First-principles data

crystal  space group  method  S_vib at 50 K [J/(mol K)]  S_vib at 100 K [J/(mol K)]  S_vib at 200 K [J/(mol K)]  S_vib at 298 K [J/(mol K)]  S_vib at 600 K [J/(mol K)]  S_vib at 1000 K [J/(mol K)]
Cu6TaNbS8  P-4m2  DFT-r2SCAN  56  163  354  490  754  955
CaBiO(PO4)  P-1  DFT-r2SCAN  15.2  48.8  112.0  164.0  277.6  372.8